Crystal  Space group  System  Method  Remark  Result  lab value
AlSiS$_{3}$  P$\bar{3}$1m  -  r2SCAN+rVV10  -  average vibrational frequency of the aluminum atoms 261 1/cm; average vibrational frequency of the silicon atoms 404 1/cm; average vibrational frequency of the sulfur atoms 266 1/cm  -
In$_{3}$Al$_{3}$P$_{5}$Sb  P3m1  -  DFT (LDA)  -  cell volume per atom 23.6 Å^3/atom  -
Ni$_{3}$Si(210) slab  Pm$\bar{3}$n  ISPIN = 1  DFT-r2SCAN  -  work function φ 4.86 eV  -
beta-Ni$_{2}$P$_{2}$O$_{7}$  -  Vac$_\text{O}^{0}$ (site 1 of 3), 33-atom supercell  PBEsol+DMFT  not the ground state  maximum dynamically screened moment of a d shell in the paramagnetic state 1.898 Bohr magnetons; instantaneous d-shell moment (maximum over sites) 1.925 Bohr magnetons  -
Sc$_{2}$MnNi$_{3}$  Cmmm  -  DFT-PBEsol  -  density of states within about 0.2 eV of the Fermi energy 0.709 states/eV per atom; electron spin polarization in an energy window around E$_{F}$ -23.61 %; maximum atom-resolved spin moment 3.385 Bohr magnetons  -
CsAc(CO$_{3}$)$_{2}$  C2/c  -  DFT-r2SCAN  -  hull distance 0.0 meV atom⁻¹; crystal binding energy relative to isolated atoms 5.97 eV/atom; calculated density 4.76 g cm⁻³; DFT+SOC formation energy -2.321 eV/atom  -
Ti$_{2}$Pt$_{2}$InBi  I$\bar{4}$2d  -  DFT-r2SCAN  -  per-axis rms displacement of Ti atoms from equilibrium at 298 K 0.073 Å; per-axis rms displacement of Pt atoms from equilibrium at 298 K 0.073 Å; per-axis rms displacement of In atoms from equilibrium at 298 K 0.077 Å; per-axis rms displacement of Bi atoms from equilibrium at 298 K 0.074 Å  -
BiCuO2  P21/m  Pb on Bi's site  r2SCAN+rVV10 with HSE06 band edges  -  acceptor ionization energy (0/−) 0.04 eV; (0/−) defect level below the bottom of the conduction band 1.79 eV  -
Cu2CdSiTe2S2  C2  -  full matrix elements in PBEsol, on HSE06's bands  -  full-matrix-element electron mobility 870 cm2/V·s  -
orthorhombic NiGe  -  -  DFT-r2SCAN  -  temperature coefficient of resistivity at 300 K 0.37 % per K; resistivity ρ at T = 77 K 1.6 μΩ·cm; electrical resistivity ρ at 300 K of a 8 nm wire oriented along the most favourable of the three axes 20 μΩ·cm; current-weighted MFP at 300 K 13 nm; Drude scattering time τ at 300 K 17 fs; electronic thermal conductivity LσT at 300 K (Wiedemann–Franz) 67 W m⁻¹ K⁻¹  -
pyrostilpnite Ag$_{3}$SbS$_{3}$  -  -  DFT-r2SCAN  -  modulus of elasticity in shear 10.3 GPa; Young modulus 27.6 GPa; ν 0.34; calculated density 5.78 g cm⁻³; modulus of hydrostatic compression 29.2 GPa; elastic anisotropy (universal index) 0.57  density = 5.94 g/cm³ (pyrostilpnite, specific gravity, small natural crystal aggregate)
Tl$_{3}$CeU$_{2}$Te$_{6}$  C2/m  -  r2SCAN+rVV10  -  distance between the nearest uranium and tellurium atoms 3.17 Å; distance between the nearest cerium and tellurium atoms 3.20 Å; distance between the nearest thallium and tellurium atoms 3.44 Å  -
PdSn$_{4}$S$_{3}$  Pm  -  DFT-HSE06  -  calculated electronic band gap E$_{g}$ with SOC included 0.00 eV  -
Pt6SnPb  Fm-3m  1 + 1 superlattice  AM05  -  calculated band-gap energy 0.00 eV  -
NiRuF$_{5}$  C2/c  -  DFT-HSE06  -  calculated band-gap energy 2.56 eV  -
CoPd$_{5}$  P$\bar{6}$2m  (10$\bar{1}$0)-plane biaxial strain: +2.25%  DFT-HSE06  doubtful: the cells may be in different spin or electronic states, so their differences needn't come from the stated change  magnetic moment per atom 0.66 μB/atom  -
NiV2(PO4)3  P-1  -  r2SCAN+U  -  single-crystal elastic constant C45 -8.0 GPa; single-crystal elastic constant C46 1.4 GPa; single-crystal elastic constant C56 3.8 GPa  -
Pt$_{9}$Cu$_{2}$Au  P4/mmm  -  DFT-r2SCAN  -  DOS at E$_{F}$ with SOC 0.84 per eV per atom  -
Mg$_{4}$Rh$_{3}$Zn  I4/mmm  -  DFT-r2SCAN  -  real dielectric function ε$_{1}$(633 nm) -12; imaginary part of the dielectric function at 633 nm 16  -
Si$_{2}$H$_{2}$Cl$_{4}$  P2$_{1}$/c  uniaxially strained by +0.5% along [001]  LAK  -  calculated minimum direct band gap 5.187 eV  -
KNa2NbBr8  P-1  -  r2SCAN+rVV10  -  calculated smallest direct band-gap energy E$_{g}$,dir 1.06 eV  -
sulvanite-type Cu$_{3}$VTe$_{4}$  -  -  DFT-HSE06  -  calculated smallest direct band-gap energy E$_{g}$,dir 1.34 eV; calculated electronic band gap E$_{g}$ with SOC included 1.00 eV  -
Na$_{2}$CrHfS$_{4}$  P2/m  -  DFT-r2SCAN  -  cell volume per atom 19.7 Å^3/atom  -
Y$_{3}$Ni$_{2}$Au  P4/mmm  -  DFT-r2SCAN  -  ε$_{2}$^inter(3 eV) 7.3; ε$_{2}$^inter(5 eV) 9.7  -
Sr$_{4}$Zn$_{3}$F$_{14}$  P$\bar{6}$2m  -  DFT-r2SCAN  -  highest linear electro-optical (Pockels) coefficient 0.41 pm/V; maximum electro-optic figure of merit n³r 1.48 pm/V; maximum electro-optic figure of merit n³r/ε (ε along the field) 0.12 pm/V  -
Pb$_{2}$RuTaO$_{6}$  P4/mmm  +2% (110) biaxial strain, out-of-plane dimension fixed  PBEsol+DMFT  -  maximum dynamically screened moment of a d shell in the paramagnetic state 0.577 Bohr magnetons; instantaneous d-shell moment (maximum over sites) 1.350 Bohr magnetons; quasi-particle mass in units of the bare band mass 1.903  -
KCe$_{2}$CuSe$_{4}$  Cmcm  -  r2SCAN+rVV10  -  average Bader charge of K 0.83 e; average Bader charge of Ce 1.78 e; average Bader charge of Cu 0.34 e; average Bader charge of Se -1.18 e  -
Ca$_{2}$Ti$_{7}$O$_{16}$  R$\bar{3}$  -  DFT-r2SCAN  -  band gap E$_{g}$ neglecting spin-orbit coupling (r2SCAN) 2.95 eV  -
CsSnSb  P6$_{3}$mc  -  r2SCAN+rVV10  -  modulus of elasticity in shear 14 GPa; Young modulus 36 GPa  -
Rh2Co  C2/m  -0.75% uniaxial strain along [010]  DFT-PBEsol  -  calculated band-gap energy 0.00 eV  -
C$_{4}$H$_{6}$ON$_{2}$S$_{2}$  P$\bar{1}$  -  r2SCAN+rVV10  -  formation energy per atom -0.11 eV/atom  -
Cs$_{2}$KAuGe$_{4}$(110) slab  Pmmn  -  DFT-r2SCAN  -  surface ionization potential 1.70 eV  -